{"compound": "Ti3Fe2Co", "space_group": "P4/mmm", "method": "r²SCAN", "V_zz at the Fe nucleus [×10²¹ V/m²]": 0.25, "η_Q(Fe)": 0.00, "V_zz at the Co nucleus [×10²¹ V/m²]": -0.49, "η_Q(Co)": 0.00, "absolute value of eQV_zz/h at the cobalt nucleus [MHz]": 4.98, "highest NQR transition frequency for Co [MHz]": 1.07}
{"compound": "orthorhombic MnPt4CoNi3", "space_group": "Imm2, #44", "system": "(001) biaxial strain, ε_∥ = +3%, ε_⊥ = 0", "method": "MACE-MPA-0 (machine-learned potential)", "strain energy [meV atom⁻¹]": 32.45, "mean in-plane stress (negative in compression) [GPa]": 11.78}
{"compound": "A-site-ordered perovskite CaCu3Mn4O12", "method": "r²SCAN", "mass per unit volume [g/cm³]": 5.76, "E_compound − E_competing phases [meV atom⁻¹]": -5, "atomization energy per atom [eV atom⁻¹]": 4.85}
{"compound": "tetragonal HfTaSi", "space_group": "I4/mmm, #139", "method": "r²SCAN", "color coordinate L*": 77, "CIELAB a* (+ red, − green)": -1, "CIELAB yellow-blue coordinate b*": 3, "C*_ab": 3}
{"compound": "LaGdS3", "space_group": "Pnma", "method": "r²SCAN", "first-neighbor distance r(Gd–S) [angstrom]": 2.78, "first-neighbor distance r(La–S) [angstrom]": 2.87}
{"compound": "cubic barium indium niobate", "space_group": "Fm-3m, #225", "system": "N_O center", "method": "r2SCAN with HSE06 band edges", "remark": "further charges may be stable", "spectral width of the emission at T = 300 K (e⁻ capture, initial q = 0) [eV]": 0.68}
{"compound": "CsBSe3", "space_group": "Cc", "method": "r2SCAN+rVV10", "energy above the convex hull [meV atom⁻¹]": 6, "atomization energy per atom [eV atom⁻¹]": 3.74, "mass per unit volume [g/cm³]": 4.44}
{"compound": "tetragonal YSc4", "space_group": "I4/mmm, #139", "method": "r²SCAN", "mass per unit volume [g/cm³]": 3.31}
{"compound": "BiOF (001) grown on CdCN2 (01-12)", "method": "r2SCAN+rVV10 with HSE06 band edges", "valence band step from CdCN2 to BiOF [eV]": -2.06}
{"compound": "monoclinic Sr3Cr2O8", "space_group": "C2, #5", "method": "r2SCAN+U shifted to the HSE06 gap", "computed absorption onset relative to the band gap [eV]": 0.05, "photon energy hν at the 10 per micron onset of direct absorption [eV]": 2.50, "direct optical absorption coefficient α at λ = 589 nm [per μm]": 0.00, "ideal solar cell efficiency for a 0.5 μm thick absorber with direct absorption only [%]": 10.8}
{"compound": "rhombohedral NaAg2CeBr6", "space_group": "R3, #146", "method": "r2SCAN+U", "energy above the convex hull [meV atom⁻¹]": 22, "mass per unit volume [g/cm³]": 4.68}
{"compound": "Mg2Pd4AuBi", "space_group": "R-3m", "method": "r²SCAN", "remark": "elastically unstable", "C11 [GPa]": 172, "C12 [GPa]": 103, "C13 [GPa]": 91.3, "C33 [GPa]": 141, "C44 [GPa]": 19.4, "C14 [GPa]": -28.2}